With r2SCAN, we obtain for BaAgPbGa2 in Imm2 a density of 7.595 g cm⁻³, an average nearest-neighbor distance of 2.887 angstrom, a unit-cell parameter a of 4.631 angstrom, a b-axis length of 4.800 angstrom, a c-axis length of 11.64 angstrom and an average nearest-neighbor distance at the 4-coordinate Pb site of 2.855 angstrom.
With r²SCAN+rVV10, we obtain for As<sub>16</sub>Ge<sub>14</sub>Se<sub>70</sub> glass (remark: a learned potential made the glass) a density of 4.285 g cm⁻³, an E-modulus of 13.582 GPa, an average coordination number of 2.437, a mean bond length ⟨d⟩ of 2.396 angstrom and a per-atom formation energy of -0.090 eV/atom.
Calculations on Ca3Pd2Ga2 in Pbcm with r2SCAN yield a density of 4.97 g cm⁻³, an energy above the convex hull of competing phases of -20 meV per atom, a cohesive energy of 3.62 eV/atom and a total DOS at the Fermi energy of 0.41 per eV per atom.
Calculations on Ta2Ni3Rh3 in Pmmm with r2SCAN yield a density of 13.22 g cm⁻³, an energy above the convex hull of competing phases of 5 meV per atom, a cohesive energy of 6.27 eV/atom and a total DOS at the Fermi energy of 0.51 per eV per atom.
With r2SCAN, we obtain for tetragonal Al4 Ru1 Ti3 in P4/mmm a density of 4.763 g cm⁻³, an average nearest-neighbor distance of 2.749 angstrom, a unit-cell parameter a of 3.964 angstrom, a c-axis length of 7.821 angstrom and an average nearest-neighbor distance at the 8-coordinate Ti site of 2.791 angstrom.
With r2SCAN, we obtain for orthorhombic Ge4 La3 Zn4 in Immm a density of 6.85 g cm⁻³, an energy above the convex hull of competing phases of -4 meV per atom, a cohesive energy of 3.71 eV/atom and a total DOS at the Fermi energy of 0.33 per eV per atom.
Calculations on tetragonal Mo7 Nb9 in P4/mmm with r2SCAN yield a density of 9.30 g cm⁻³, an energy above the convex hull of competing phases of 5 meV per atom, a cohesive energy of 6.20 eV/atom and a total DOS at the Fermi energy of 0.65 per eV per atom.
With r²SCAN+rVV10, we obtain for Ta<sub>2</sub>O<sub>5</sub>-TiO<sub>2</sub>-GeO<sub>2</sub>-HfO<sub>2</sub> glass (19.5 mol% TiO<sub>2</sub>, 18 mol% GeO<sub>2</sub> and 12 mol% HfO<sub>2</sub>, balance Ta<sub>2</sub>O<sub>5</sub>) (remark: a learned potential made the glass) a density of 7.008 g cm⁻³, an E-modulus of 96.441 GPa, an avg. CN of cations of 5.578, a mean bond length ⟨d⟩ of 1.953 angstrom and a per-atom formation energy of -2.954 eV/atom.
With r2SCAN, we obtain for Na2Nb3Cl9 in C2/m a density of 3.24 g cm⁻³.
With r2SCAN, we obtain for tetragonal Cu1 Mg1 Pd1 in I4/mmm a density of 7.00 g cm⁻³, an energy above the convex hull of competing phases of 175 meV per atom, a cohesive energy of 3.54 eV/atom and a total DOS at the Fermi energy of 0.34 per eV per atom.
With r²SCAN+rVV10, we obtain for amorphous As39Se48Te13 (remark: a learned potential made the glass) a density of 4.66 g cm⁻³.
With r2SCAN, we obtain for cubic C1 Co3 Ta3 in Fd-3m a density of 13.41 g cm⁻³, an energy above the convex hull of competing phases of 57 meV per atom, a cohesive energy of 6.82 eV/atom and a total DOS at the Fermi energy of 0.95 per eV per atom.
With r2SCAN, we obtain for tetragonal Al1 Cu1 O4 Zn2 in I-42m a density of 5.23 g cm⁻³, an energy above the convex hull of competing phases of 126 meV per atom and a cohesive energy of 4.58 eV/atom.
Calculations on rhombohedral Fe3 O10 Rb1 V2 in R3 with r²SCAN+U yield a density of 3.49 g cm⁻³ and an energy above the convex hull of competing phases of 76 meV per atom.
Calculations on YCu2Si2 in I4/mmm with PBEsol yield a density of 5.92 g cm⁻³, an energy above the convex hull of competing phases of -102 meV per atom and a total DOS at the Fermi energy of 0.24 per eV per atom.
With r2SCAN, we obtain for cubic N7 Ti8 in Fm-3m a density of 5.29 g cm⁻³, an energy above the convex hull of competing phases of 18 meV per atom, a cohesive energy of 6.59 eV/atom and a total DOS at the Fermi energy of 0.64 per eV per atom.